Calculated properties

crystal & space group & functional & result \\
\hline
alpha-Dy2S3 & - & r2SCAN+D4 & conventional cell volume 424.6 Å³; number of formula units Z 4 \\
Y3InN & Pm-3m, #221 & BEEF-vdW & conventional cell volume 112.4 Å³; number of atoms in the cell 5 \\